Calculated properties

Crystal & Space group & System & Theory & Remark & Result & experiment \\
\hline
tetragonal CuRhScSi$_2$ & #119 & - & DFT-LDA & - & electronic DOS in a window of about ±0.2 eV centered on the Fermi energy 0.647 states/eV per atom & - \\
orthorhombic ScSe$_3$ & #63 & - & DFT (r2SCAN) & - & cell volume per atom 21.7 Å³/atom & - \\
P63/mmc Zr(0001) on Pm-3m ZrRh3(111) & - & - & r2SCAN+rVV10 & - & separation work 5.10 J m⁻²; shortest film–substrate distance 2.63 angstrom; contact potential difference -0.12 eV & - \\
monoclinic ordered Ba$_{0.5}$Sr$_{1.5}$Cu & #12 & (110) slab, 8.3 Å film & vdW-DF2 & - & work function 2.89 eV & - \\
monoclinic PO$_2$ & #11 & - & r2SCAN+rVV10 & - & E$_{form}$ -1.94 eV atom⁻¹ & - \\
orthorhombic AlAgS$_2$ & #33 & - & DFT (r2SCAN) & - & modulus of elasticity in shear 21.0 GPa; E 57.2 GPa; Poisson coefficient 0.36; mass density 3.88 g/cm3; bulk modulus under hydrostatic loading 68.8 GPa; A^U 0.21 & AlAgS2 (chalcopyrite, I-42d): density = 3.94 g/cm³ \\
Rb2Bi2(SeO3)3F2 & Cm & electrons & r2SCAN + spin-orbit coupling & - & absolute Seebeck coefficient S(T = 900 K) at doping level N = 1e+18 cm⁻³ -696 μV/K; absolute Seebeck coefficient S(T = 900 K) at doping level N = 1e+19 cm⁻³ -498 μV/K; absolute Seebeck coefficient S(T = 900 K) at doping level N = 1e+20 cm⁻³ -304 μV/K; absolute Seebeck coefficient S(T = 900 K) at doping level N = 1e+21 cm⁻³ -130 μV/K & - \\
tetragonal Lu$_2$AsO$_2$ & #139 & - & SevenNet-l3i5 (machine-learned potential) & - & cell volume per atom 17.0 Å³/atom & - \\
orthorhombic Sr$_2$PO$_3$N & #62 & - & hybrid DFT (HSE06) & - & calculated VBM–CBM gap 5.25 eV & - \\
orthorhombic BiEu$_2$CaNa$_3$Sb$_2$ & #38 & - & hybrid DFT (HSE06) & - & calculated VBM–CBM gap 1.14 eV & - \\
Nb8O3(PO4)(P2O7)7 & P1 & - & DFT (r2SCAN) & - & modulus of elasticity in shear 38.4 GPa; E 90.6 GPa; Poisson coefficient 0.18; mass density 3.26 g/cm3; bulk modulus under hydrostatic loading 46.6 GPa; A^U 0.62 & - \\
cubic AgNa$_3$Br$_3$I & #221 & - & DFT (r2SCAN) & doubtful: the cell and its end members may not have kept one structure & E$_{mix}$ (ref. Na$_4$Br$_3$I and Ag$_4$Br$_3$I, both Pm-3m) 23.69 meV per atom & - \\
junction between Al$_{0.0625}$Ga$_{0.9375}$P$_{0.5}$Sb$_{0.5}$ and Ge, strained to GaAs (110) & - & - & HSE06 + spin-orbit coupling & - & valence band offset (first layer relative to the second layer) -0.242 eV; calculated E$_g$(first layer) 1.064 eV; calculated E$_g$(second layer) 0.711 eV & - \\
cubic SnMn$_3$C & #221 & - & DFT (r2SCAN) & - & real dielectric function ε$_1$(633 nm) 3.9; ε″(633 nm) 18 & - \\
LaAcNi2Sb2 & P-3m1 & - & DFT (r2SCAN) & - & DOS(E$_F$) 0.33 per eV per atom & - \\
Ruddlesden–Popper Ti$_2$Nd$_2$O$_5$S$_2$ & - & - & r2SCAN + spin-orbit coupling & The undoped crystal's own electrons and holes change the coefficient by 10 μV/K or more up to 10¹⁸ per cm³ at 900 K, and the second set's often at heavier doping and lower temperature too. Those values hang on the gap, and on giving electrons and holes the same relaxation time. r2SCAN usually makes a gap too narrow. In the DFT code and without spin-orbit coupling, HSE06 gives these bands a gap of 2.02 eV & n$_i$(600 K) 2.7e+15 per cm³; n$_i$(900 K) 1.9e+17 per cm³ & - \\
NdRh3B & Pm-3m & - & CHGNet 0.3.0 (machine-learned potential) & - & G$_H$ 26.66 GPa; VRH-averaged elastic modulus E 75.57 GPa; elastic modulus C$_{11}$ 228.7 GPa; elastic modulus C$_{12}$ 113.4 GPa; elastic modulus C$_{44}$ 14.98 GPa; isotropic Poisson ratio (VRH) 0.417 & - \\
tetragonal Ag$_3$CuMg$_4$Sb$_4$ & #120 & (001) slab & r2SCAN+rVV10 & - & E$_{vac}$ − E$_{VBM}$ 4.44 eV & - \\
tetragonal AgPt$_8$ & #139 & - & HSE12s & - & cell volume per atom 15.2 Å³/atom & - \\
SnTe3O8 & Ia-3 & N on O's site, site 16c at 0.17 0.17 0.17, in the growth that favours it most & r2SCAN with HSE06 band edges & - & formation energy (E$_F$ = E$_g$/2) 2.97 eV & - \\
monoclinic NpSrBa$_2$S$_6$ & #14 & - & r2SCAN+rVV10 & - & zz component of the Ba electric-field-gradient tensor in its principal axis system -5.10 ×10²¹ V/m²; asymmetry parameter η of the Ba EFG tensor 0.31; magnitude of C$_Q$(Ba) 29.1 MHz; highest NQR transition frequency for Ba 14.8 MHz; zz component of the Sr electric-field-gradient tensor in its principal axis system 1.26 ×10²¹ V/m²; asymmetry parameter η of the Sr EFG tensor 0.63 & - \\
monoclinic NpMnRbS$_4$ & #11 & - & r2SCAN+rVV10 & - & calculated VBM–CBM gap 0.00 eV & - \\
cubic ordered ZnTe$_{0.125}$Se$_{0.875}$ & #216 & selenium self-interstitial (Se$_{i}$) & r2SCAN with HSE06 band edges & - & (2+/+) double donor level above the valence band 0.10 eV; (2+/+) double donor level below the conduction band 2.03 eV; (+/0) donor level above the valence band 0.27 eV; (+/0) donor level below the conduction band 1.86 eV & - \\
junction between CdTe and Hg$_x$Cd$_{1-x}$Te (x = 0.5625), strained to CdTe (001) & - & - & HSE06 + spin-orbit coupling & - & conduction band offset (second layer relative to the first layer) -0.672 eV; valence band offset (first layer relative to the second layer) -0.279 eV; calculated E$_g$(first layer) 1.266 eV; calculated E$_g$(second layer) 0.315 eV & - \\